Simulation summary

r²SCAN gives La2Ir4GeSb3 in P-4m2 an ε$_1$ at 633 nm of 3.0 and an absorptive part ε$_2$ of the complex permittivity for 633 nm light of 13. r²SCAN predicts that LaSc4Au5 in P4/mmm has an ε$_1$ at 633 nm of -2.7 and an absorptive part ε$_2$ of the complex permittivity for 633 nm light of 8.7. r²SCAN gives Cu$_6$Sc$_5$Ti in No. 71 an ε$_1$ at 633 nm of -2.8 and an absorptive part ε$_2$ of the complex permittivity for 633 nm light of 8.7. r²SCAN predicts that CuRh$_3$Zr$_4$ in No. 47 has an ε$_1$ at 633 nm of -8.0 and an absorptive part ε$_2$ of the complex permittivity for 633 nm light of 12.